Calculations on ScMg3AlO6 [No. 160] with MACE-MPA-0 (machine-learned potential) yield a unit cell volume (hexagonal axes) of 382.9 Å³, a number of formula units Z of 3 and a volume per atom of 11.60 Å³. Calculations on CaCdGa3 [No. 22] with PBEsol yield a unit-cell volume (Z = 4) of 408.8 Å³ and a volume per atom of 20.44 Å³.